Calculated properties

PBEsol run on Pr2MgO4 (Cmce) (remark: 4f moments left out) finished: net moment = 0.00 μB/formula unit